Computed values

- hexagonal actinium nitride (AcN) in #186: HISS theoretical HISS band gap 1.25 eV, theoretical E_g^dir − E_g (HISS) 0.71 eV